{"formula": "TaCoIrAl", "sg": "No. 216", "xc": "DFT (r2SCAN)", "aluminum 3p occupation number per atom": 2.5, "Al 3p-band center vs. VBM (occupied states) [eV]": -4.19}
{"formula": "HfTi2Mo", "sg": "No. 123", "xc": "DFT (r2SCAN)", "hafnium 5d occupation number per atom": 3.1, "Hf 5d-band center vs. E_F (occupied states) [eV]": -1.42, "titanium 3d occupation number per atom": 2.9, "Ti 3d-band center vs. E_F (occupied states) [eV]": -1.39, "molybdenum 4d occupation number per atom": 5.5, "Mo 4d-band center vs. E_F (occupied states) [eV]": -1.82}
{"formula": "Sc3Ir2Ga", "sg": "P4/mmm", "xc": "DFT (r2SCAN)", "scandium 3d occupation number per atom": 1.9, "Sc 3d-band center vs. E_F (occupied states) [eV]": -2.86, "iridium 5d occupation number per atom": 8.1, "Ir 5d-band center vs. E_F (occupied states) [eV]": -3.25, "gallium 4s occupation number per atom": 1.2, "Ga 4s-band center vs. E_F (occupied states) [eV]": -6.82}
{"formula": "Ca2SnN", "sg": "Cmcm", "xc": "DFT (r2SCAN)", "tin 5s occupation number per atom": 1.6, "Sn 5s-band center vs. E_F (occupied states) [eV]": -7.32, "tin 5p occupation number per atom": 3.0, "Sn 5p-band center vs. E_F (occupied states) [eV]": -2.43, "nitrogen 2p occupation number per atom": 4.8, "N 2p-band center vs. E_F (occupied states) [eV]": -1.51}
{"formula": "La4PdIn", "sg": "No. 15", "xc": "DFT (r2SCAN)", "lanthanum 5d occupation number per atom": 2.2, "La 5d-band center vs. E_F (occupied states) [eV]": -1.26, "lanthanum 4f occupation number per atom": 0.1, "La 4f-band center vs. E_F (occupied states) [eV]": -1.14, "palladium 4d occupation number per atom": 9.2, "Pd 4d-band center vs. E_F (occupied states) [eV]": -3.47}
{"formula": "K3CeY2Se6", "sg": "No. 12", "xc": "r2SCAN+rVV10", "potassium 3p occupation number per atom": 6.0, "K 3p-band center vs. VBM (occupied states) [eV]": -14.45, "cerium 5d occupation number per atom": 1.7, "cerium 4f occupation number per atom": 1.2, "Ce 4f-band center vs. VBM (occupied states) [eV]": -0.25, "yttrium 4d occupation number per atom": 1.7}
{"formula": "La2Ir2Pt2P3", "sg": "No. 119", "xc": "DFT (r2SCAN)", "platinum 5d occupation number per atom": 8.8, "Pt 5d-band center vs. E_F (occupied states) [eV]": -3.99, "phosphorus 3p occupation number per atom": 3.5, "P 3p-band center vs. E_F (occupied states) [eV]": -5.08}
{"formula": "C13H10N2O6S", "sg": "No. 2", "xc": "r2SCAN+rVV10", "carbon 2p occupation number per atom": 2.7, "C 2p-band center vs. VBM (occupied states) [eV]": -4.92, "hydrogen 1s occupation number per atom": 0.6, "H 1s-band center vs. VBM (occupied states) [eV]": -6.20, "oxygen 2p occupation number per atom": 4.6, "O 2p-band center vs. VBM (occupied states) [eV]": -3.92}
{"formula": "Sc5ZrCo4", "sg": "No. 123", "xc": "DFT (r2SCAN)", "scandium 3d occupation number per atom": 2.0, "Sc 3d-band center vs. E_F (occupied states) [eV]": -1.55, "zirconium 4d occupation number per atom": 3.3, "Zr 4d-band center vs. E_F (occupied states) [eV]": -0.98, "cobalt 3d occupation number per atom": 7.9, "Co 3d-band center vs. E_F (occupied states) [eV]": -1.64}
{"formula": "CoRh2Zn", "sg": "No. 123", "xc": "DFT (r2SCAN)", "cobalt 3d occupation number per atom": 7.4, "Co 3d-band center vs. E_F (occupied states) [eV]": -3.78, "rhodium 4d occupation number per atom": 8.5, "Rh 4d-band center vs. E_F (occupied states) [eV]": -2.74, "zinc 3d occupation number per atom": 10, "Zn 3d-band center vs. E_F (occupied states) [eV]": -7.18}
{"formula": "Sr2Ni2ZrS5", "sg": "C2/m", "xc": "DFT (r2SCAN)", "nickel 3d occupation number per atom": 8.7, "Ni 3d-band center vs. E_F (occupied states) [eV]": -2.02, "zirconium 4d occupation number per atom": 2.9, "sulfur 3p occupation number per atom": 5.0, "S 3p-band center vs. E_F (occupied states) [eV]": -3.91}
{"formula": "Y8IrGa2", "sg": "No. 12", "xc": "DFT (r2SCAN)", "gallium 4p occupation number per atom": 2.6, "Ga 4p-band center vs. E_F (occupied states) [eV]": -1.68}
{"formula": "ZrTi2Co2", "sg": "Cmc21", "xc": "DFT (r2SCAN)", "zirconium 4d occupation number per atom": 3.1, "Zr 4d-band center vs. E_F (occupied states) [eV]": -2.09, "titanium 3d occupation number per atom": 2.9, "Ti 3d-band center vs. E_F (occupied states) [eV]": -1.97, "cobalt 3d occupation number per atom": 7.9, "Co 3d-band center vs. E_F (occupied states) [eV]": -2.12}
{"formula": "Sr2PbPuO6", "sg": "No. 14", "xc": "r2SCAN+U", "lead 6s occupation number per atom": 1.8, "Pb 6s-band center vs. VBM (occupied states) [eV]": -6.02, "lead 6p occupation number per atom": 1.0, "Pb 6p-band center vs. VBM (occupied states) [eV]": -3.63, "plutonium 6d occupation number per atom": 1.7, "Pu 6d-band center vs. VBM (occupied states) [eV]": -3.73}
{"formula": "Pd4PtSn10", "sg": "No. 166", "xc": "DFT (r2SCAN)", "palladium 4d occupation number per atom": 9.3, "Pd 4d-band center vs. E_F (occupied states) [eV]": -3.82, "platinum 5d occupation number per atom": 9.0, "Pt 5d-band center vs. E_F (occupied states) [eV]": -4.02, "tin 5s occupation number per atom": 1.5, "Sn 5s-band center vs. E_F (occupied states) [eV]": -7.43}
{"formula": "La3Pd2Cu", "sg": "No. 123", "xc": "DFT (r2SCAN)", "copper 3d occupation number per atom": 9.7, "Cu 3d-band center vs. E_F (occupied states) [eV]": -3.07}